Calculated properties

When ZrEr₂S₅ (space group Pnma, No. 62) is calculated with DFT (r2SCAN), the bulk modulus is 93 GPa.

When SnBa₂S₄ (space group Pna2₁, No. 33) is calculated with r2SCAN+rVV10 shifted to the HSE06 gap, the refractive index at 589 nm (along a) is 2.32, the refractive index at 589 nm (along b) is 2.30 and the refractive index at 589 nm (along c) is 2.31.

We ran r2SCAN+U and HSE06 on CrInTeO₆ (space group P3̄1c, No. 163) and found that its electronic permittivity is 4.13, its ionic permittivity is 6.57, its refractive index is 2.03, its birefringence is 0.170, its reflectance below the gap is 0.116 and its electronic polarisability is 12.6 Å³ per formula unit.

When PbSn0.75Zr0.25O3/YInO3, pseudomorphic on PbSn0.75Zr0.25O3(001) is calculated with a dielectric-dependent hybrid + SOC (remark: this method failed a lab check: barrier for electrons), the electron barrier from the first layer into the second is 0.393 eV.

When Mo₄SiB (space group P4/mcc, No. 124) is calculated with DFT (r2SCAN), the nearest neighbours (Mo–B) is 2.37 Å and the nearest neighbours (Si–Si) is 2.43 Å.

When Cm₃SbO₇ (space group Cmcm, No. 63) is calculated with DFT (r2SCAN), the field gradient Vzz (Sb) is 13.5 ×10²¹ V/m², the field gradient's asymmetry (Sb) is 0.30, the quadrupole coupling size (Sb) is 178 MHz and the highest NQR line (Sb) is 52.4 MHz.

When Pt₂TiS₃Se₃ (space group P3m1, No. 156) (lattice fixed to that of ZrPt₂S₃Se₃) is calculated with HSE06+D3, the calculated smallest direct gap is 0.866 eV.

When alpha-B2O3 (space group P3121) is calculated with DFT (r2SCAN), the bulk over shear modulus is 1.02, the longitudinal sound speed is 6.86 km/s, the transverse sound speed is 4.47 km/s, the mean sound speed is 4.90 km/s, the Debye temperature is 698 K and the minimum lattice thermal conductivity is 2.0 W/(m K). Measurements on B2O3 (amorphous) find a longitudinal speed of sound of 3315 m/s. Measurements on B2O3 (amorphous, glass) find a transverse speed of sound of 1.933 km/s (ultrasonic) and a Debye temperature of 279.1 K (from elastic constants, ultrasonic).